{"compound": "Rh6PtGa", "space_group": "C2/m", "method": "r2SCAN meta-GGA", "rhodium 4d density of states at the Fermi energy per eV per rhodium atom": 1.27, "platinum 5d density of states at the Fermi energy per eV per platinum atom": 1.20, "gallium 4s density of states at the Fermi energy per eV per gallium atom": 0.029, "gallium 4p density of states at the Fermi energy per eV per gallium atom": 0.13}